ordered Ba0.5Ca0.5ZnSi [No. 164] by r²SCAN => ρ 4.243 g/cm3, mean distance to the closest neighbouring atom 2.754 Å, lattice parameter along the a axis 4.276 Å, lattice parameter c 9.003 Å, mean Si-site bond distance (CN = 3) 2.470 Å